Calculated properties

Task: estimate the r2SCAN meta-GGA result for NaSr3SbO6 in R-3c.
Answer: highest phonon frequency 648 cm-1, mean phonon frequency 294 cm-1, Debye temperature of the mean phonon frequency 564 K, widest phonon gap 23 cm-1, zero point energy 54.7 meV/atom and isochoric specific heat at 298 K 0.450 J/(g K)

Q: What does r2SCAN meta-GGA give for Rh6Sn4B in P63/mmc?
A: The field gradient Vzz (Rh) is -7.05 ×10²¹ V/m², the field gradient's asymmetry (Rh) is 0.49, the field gradient Vzz (B) is -0.24 ×10²¹ V/m², the field gradient's asymmetry (B) is 0.00, the quadrupole coupling size (B) is 0.236 MHz and the highest NQR line (B) is 0.118 MHz.

Task: estimate the r2SCAN meta-GGA result for Na4Cd3PaO8 in R-3m.
Answer: Curie temperature 133 K, mean field temperature 241 K, Curie Weiss temperature 241 K and magnon bandwidth 432 meV

Q: What does r2SCAN meta-GGA give for Sc3Rh2Al in P4/mmm?
A: The states at the Fermi level per eV per atom of its element (Sc 3d) is 0.39, the states at the Fermi level per eV per atom of its element (Rh 4d) is 0.41 and the states at the Fermi level per eV per atom of its element (Al 3p) is 0.24.

Task: estimate the r2SCAN meta-GGA result for green phase BaHo2CuO5.
Answer: rms displacement along one axis at 0 K (Ba) 0.037 Å, rms displacement along one axis at 0 K (Ho) 0.029 Å, rms displacement along one axis at 0 K (Cu) 0.038 Å and rms displacement along one axis at 0 K (O) 0.057 Å

Task: estimate the PET-MAD-S 1.6 (machine-learned potential) result for RbSnS2F in P21/m.
Answer: shear modulus (Hill average) 14.99 GPa, Young's modulus (Hill average) 37.57 GPa, Poisson's ratio (Hill average) 0.253, longitudinal speed of sound in a polycrystal 3.395 km/s, transverse speed of sound in a polycrystal 1.952 km/s and elastic Debye temperature 223.0 K

Task: estimate the r2SCAN meta-GGA result for a neutral iridium-site vacancy in IrRh3 in Pmmm (supercell size: 32 atoms, chemical potential limit: Ir-rich).
Answer: formation energy 1.78 eV

Q: What does r2SCAN meta-GGA give for TiCuAuZn in F-43m (remark: metallic, and in good metals electrons carry most of the heat)?
A: The bulk over shear modulus is 4.46, the longitudinal sound speed is 4.30 km/s, the transverse sound speed is 1.79 km/s, the mean sound speed is 2.02 km/s, the Debye temperature is 246 K and the minimum lattice thermal conductivity is 0.73 W/(m K).

Q: What does r2SCAN meta-GGA give for a Na2Ti2Sb2O(101) slab in I4/mmm (TiO termination above Na and, on the other side, Na termination above Sb)?
A: The mean surface energy is 0.76 J/m² and the mean tensile surface stress averaged over directions is 0.9 N/m.

Q: What does HSE06+SOC give for SnTeSe4 in C2/m?
A: The undoped Seebeck coefficient (best conducting, 300 K) is 217 μV/K, the undoped Seebeck coefficient (best conducting, 600 K) is 72 μV/K, the undoped Seebeck coefficient (best conducting, 900 K) is 17 μV/K, the undoped Seebeck coefficient (second, 300 K) is -478 μV/K, the undoped Seebeck coefficient (second, 600 K) is -318 μV/K and the undoped Seebeck coefficient (second, 900 K) is -242 μV/K.

Task: estimate the r²SCAN+rVV10 result for NbBeBi in Cmcm.
Answer: permittivity at 633 nm (ε1) 8.3 and permittivity at 633 nm (ε2) 19

Task: estimate the r2SCAN meta-GGA result for LaFe3IrSb12 in R-3.
Answer: shear modulus 71 GPa and Young's modulus 172 GPa

Task: estimate the r²SCAN+rVV10 result for C32H22CuF2N6S4 in C2/m.
Answer: nearest neighbours (C–H) 1.08 Å, nearest neighbours (C–N) 1.16 Å, nearest neighbours (C–F) 1.35 Å, nearest neighbours (C–C) 1.38 Å, nearest neighbours (C–S) 1.73 Å and nearest neighbours (Cu–S) 2.27 Å

Task: estimate the r2SCAN meta-GGA result for CaRhPd2Ga4 in R-3m.
Answer: electrons per atom (filled shells, Rh 4d) 8.4, band centre from the Fermi level (filled shells, Rh 4d) -2.86 eV, electrons per atom (filled shells, Pd 4d) 9.3, band centre from the Fermi level (filled shells, Pd 4d) -3.70 eV, electrons per atom (filled shells, Ga 4s) 1.2 and band centre from the Fermi level (filled shells, Ga 4s) -6.70 eV

Task: estimate the SevenNet-0 (machine-learned potential) result for NaRb2TlBr6 in R-3.
Answer: lowest optical phonon at the zone centre (negative if imaginary) 17.21 cm⁻¹

Task: estimate the PET-MAD-S 1.6 (machine-learned potential) result for Ta2SC in P63/mmc.
Answer: shear modulus (Hill average) 101.5 GPa, Young's modulus (Hill average) 258.9 GPa, elastic constant C11 303.9 GPa, elastic constant C12 90.69 GPa, elastic constant C13 158.1 GPa and elastic constant C33 327.0 GPa

Q: What does r²SCAN+rVV10 shifted to the HSE06 gap give for C10H10F6O in P-1?
A: The refractive index at long wavelengths is 1.56, the electronic permittivity is 2.45, the refractive index at 589 nm is 1.58, the birefringence at long wavelengths is 0.117, the birefringence at 589 nm is 0.126 and the Abbe number is 54.

Task: estimate the r2SCAN meta-GGA result for Ti2NbNi2Zn2 in R-3m.
Answer: reflectance (450 nm) 52 %, reflectance (550 nm) 52 %, reflectance (633 nm) 51 % and reflectance (650 nm) 51 %

Q: What does r2SCAN meta-GGA give for YScRh in P21/m?
A: The mean Bader charge (Y) is 1.46 e, the mean Bader charge (Sc) is 1.33 e and the mean Bader charge (Rh) is -2.78 e.

Task: estimate the HSE06 hybrid DFT result for Mg2MnI6 in P-31m.
Answer: calculated least direct gap 3.94 eV and calculated band gap with spin-orbit coupling 3.77 eV

Q: What does r²SCAN+rVV10 give for TiVSe4 in C2/m?
A: The exfoliation energy is 22.3 meV/Å², the exfoliation energy is 78 meV/atom, the layer states at Fermi level is 0.22 per eV per atom, the layer work function is 5.62 eV and the layer net moment is 1.22 μB per formula unit.

Task: estimate the r2SCAN meta-GGA result for ScIrSi3 in I4mm (at the lattice parameters of YIrSi3).
Answer: density of states within about 0.2 eV of the Fermi level 0.284 states/eV per atom

Task: estimate the r2SCAN meta-GGA result for amorphous Ge31Ti31Si19Te19 oxide (remark: a learned potential made the glass).
Answer: static dielectric constant 10.254

Q: What does r2SCAN meta-GGA give for glassy Ni–W–N (52 at.% Ni, 36 at.% W and 12 at.% N) (remark: a learned potential made the glass)?
A: The density is 13.3 g/cm³.